Calculations on BaSc2S4 [Cmcm] (at 300 K) with r2SCAN meta-GGA yield a frequency below which heat is carried (50%) of 56 cm-1 and a frequency below which heat is carried (90%) of 196 cm-1.
Calculations on BaTiTeO6 [P312] (at 300 K) with r2SCAN meta-GGA yield a frequency below which heat is carried (50%) of 60 cm-1 and a frequency below which heat is carried (90%) of 178 cm-1.
Calculations on Li2CdSiS4 [Pmn21] (at 300 K) with r2SCAN meta-GGA yield a frequency below which heat is carried (50%) of 33 cm-1 and a frequency below which heat is carried (90%) of 101 cm-1.
Calculations on stibivanite-2O (VSb2O5) (T/K = 600) with r²SCAN+U yield a frequency below which heat is carried (50%) of 51 cm-1 and a frequency below which heat is carried (90%) of 355 cm-1.